Task: estimate the r2SCAN+rVV10 result for glassy Si-Zr-O (cation ratio Si:Zr = 76:24) (remark: a learned potential made the glass; the cells have voids; this method failed its lab check; its conductivities tend to be low).
Answer: thermal conductivity at 100 K from Allen-Feldman theory 0.396 W m-1 K-1, thermal conductivity at 150 K from Allen-Feldman theory 0.531 W m-1 K-1, thermal conductivity at 200 K from Allen-Feldman theory 0.624 W m-1 K-1, thermal conductivity at 250 K from Allen-Feldman theory 0.692 W m-1 K-1, thermal conductivity at 400 K from Allen-Feldman theory 0.817 W m-1 K-1 and thermal conductivity at 500 K from Allen-Feldman theory 0.864 W m-1 K-1

Task: estimate the r2SCAN+rVV10 result for amorphous As36Ga19Se45 (remark: a learned potential made the glass; this method failed its lab check; its conductivities tend to be low).
Answer: thermal conductivity at 600 K from Allen-Feldman theory 0.181 W m-1 K-1